Crystal, Space group, Theory, Remark, Result
ScBr3, R-3, DFT (LDA), -, "cell volume V (hexagonal axes, 24 atoms) 668.2 Å³"
Hf2ZnN, P6_3/mmc, hybrid DFT (HSE06), -, cell volume V 125.9 Å³; number of formula units Z 2
Sb3AsO6, P2_1, r2SCAN+rVV10, -, cell volume V 334.0 Å³; number of formula units Z 2
Nb2CrMn3Ru6, C2/m, PET-OMat-S (machine-learned potential), -, cell volume V 343.9 Å³; number of formula units Z 2
Sc2TiRu3Si3, Amm2, DFT (r2SCAN), -, cell volume V (18 atoms) 268.3 Å³; volume per atom 14.91 Å³
MgMnNi4Au2N2, I4/mmm, DFT-PBEsol, not the ground state, cell volume V (20 atoms) 229.9 Å³
HgInBF4, C2/m, r2SCAN+rVV10, -, cell volume V 462.0 Å³; number of formula units Z 4; volume per atom 16.50 Å³
Sn2C5Si, Pmm2, DFT (r2SCAN), -, cell volume V 104.4 Å³; number of formula units Z 1